orthorhombic KCe2Br7 (Cmmm) / r2SCAN+U / unit cell volume (20 atoms) 794.4 Å³ / volume per atom 39.72 Å³